First-principles data

DFT-r2SCAN run on HfRh₂Zn [Fm3̄m] finished: heat of formation = -0.90 eV/atom
r²SCAN+rVV10 run on NiSe₂Cl [C2/m] finished: energy of exfoliation = 26.6 meV/Å^2, E_exfol/atom = 88 meV/atom, single-layer ionisation potential = 6.53 eV, monolayer EA = 6.25 eV
DFT-r2SCAN run on Sc4Rh2Au [R-3m] finished: C_abs/V of a small sphere in water (400–700 nm) = 19 μm²/μm³, C_abs/V of a small sphere in water (700–1350 nm) = 5.8 μm²/μm³
DFT-HSE06 run on zinc-blende CdTe [F-43m], In on Cd's site next to a vacancy of Te finished: (+3/+1) defect level above the top of the valence band = 0.36 eV, (+3/+1) defect level below the bottom of the conduction band = 1.15 eV, (+1/-1) defect level above the top of the valence band = 1.46 eV, (+1/-1) defect level below the bottom of the conduction band = 0.05 eV